Computed values

compound & symmetry & case & functional & remark & result \\
\hline
AsInO4 & #65 & - & MS2 & - & calculated min. direct gap 0.484 eV \\
zircon-type O4VY & - & - & DFT (r2SCAN) & - & E_form -3.29 eV per atom \\
orthorhombic CuGeO3 & #51 & - & r2SCAN+rVV10 & - & number of electrons in occupied 2p states per O atom 5.1; occupied O 2p band center relative to the valence band maximum -3.87 eV \\
a-Hf30.3Nb2.6O67.1 & - & - & r2SCAN+rVV10 & a learned potential made the glass; this method failed its lab check; its conductivities tend to be low & thermal conductivity at 600 K from Allen-Feldman theory 1.04 W/m·K \\
Ti0.5Sn0.5S2 & #227 & random substitutional alloy & DFT (r2SCAN) & - & E_mix 45.3 meV per atom; regular solution parameter Ω 0.543 eV per shared site; D_calc 3.72 g/cm^3; relative volume of mixing ΔV_mix/V_Vegard 1.4 % \\
AgInTe3Zr & #11 & - & r2SCAN+rVV10 & - & ΔE_hull 66 meV per atom; E_coh 3.83 eV per atom; D_calc 6.62 g/cm^3; ΔE_f with SOC -0.601 eV per atom \\
Cl8Mn3Sn & #166 & - & hybrid DFT (HSE06) & - & largest sphere-integrated Mn moment magnitude 4.52 Bohr magnetons \\
AgGaTe2 & #122 & - & DFT (r2SCAN) & - & r2SCAN λ_ep at a hole doping of 0.1 h⁺/atom 0.32; logarithmic average frequency of the Eliashberg function α²F(ω) from r2SCAN with 0.1 doped holes per atom 7.4 meV; r2SCAN-based critical temperature for superconductivity in anisotropic theory under p-type doping of 0.1 holes per atom 0.0 K; SC transition temperature (r2SCAN, hole-doped, 0.1 h⁺/atom) 0.0 K \\
Ca2N6Si2Sr3 & #15 & - & DFT (r2SCAN) & - & number of electrons in occupied 3p states per Si atom 1.1; occupied Si 3p band center relative to the valence band maximum -3.74 eV; number of electrons in occupied 2p states per N atom 4.7; occupied N 2p band center relative to the valence band maximum -2.05 eV \\
Fm-3m Au(110) on Fm-3m PbF2(110) & - & - & r2SCAN+rVV10 & - & closest atomic contact across the interface 2.54 Å; interface dipole potential step ΔV 1.14 eV \\
Au2CaSrZn & #44 & +2% axial strain along [001] at fixed cross-section & PET-MAD-S 1.6 (machine-learned potential) & without LO-TO splitting & highest phonon wavenumber at q = 0 (without LO–TO splitting) 151 cm-1 \\
AgBaBiPdSb & #28 & m/n superlattice, m = 2, n = 2 & DFT (PBEsol) & - & E_form -0.64 eV per atom \\
Ge5SSe4 & #12 & - & HSE06 + SOC & - & σ/τ in the direction of maximum conductivity at zero doping and T = 300 K 0.099 ×10¹⁸ per Ω m s; σ/τ in the direction of maximum conductivity at zero doping and T = 600 K 1.1 ×10¹⁸ per Ω m s; σ/τ in the direction of maximum conductivity at zero doping and T = 900 K 3.4 ×10¹⁸ per Ω m s; second-highest principal conductivity over scattering time at 300 K without doping 0.094 ×10¹⁸ per Ω m s; second-highest principal conductivity over scattering time at 600 K without doping 1.1 ×10¹⁸ per Ω m s; second-highest principal conductivity over scattering time at 900 K without doping 3.4 ×10¹⁸ per Ω m s \\
Mg3O14P4Sr & #14 & 300 K & DFT (r2SCAN) & - & force from third-order IFCs as % of that from second-order IFCs at classical thermal displacements 13; four-phonon share of heat-carrying phonon scattering in per cent 5; percentage contribution of tunneling to thermal conductivity 14 \\
FeGeHf & #189 & - & DFT (r2SCAN) & - & pressure coefficient of the highest-frequency mode 3.1 cm-1/GPa; Grueneisen coefficient of the highest-lying vibrational mode 1.71; γ_min for phonon modes with ω ≥ 50 cm-1 1.2; bulk modulus 145 GPa \\
AlCuTe4Zn2 & #121 & n-type carriers & HSE06 + SOC & - & thermopower S with 1e+18 carriers/cm³ at 900 K -573 uV/K; thermopower S with 1e+19 carriers/cm³ at 900 K -387 uV/K; thermopower S with 1e+20 carriers/cm³ at 900 K -243 uV/K; thermopower S with 1e+21 carriers/cm³ at 900 K -131 uV/K \\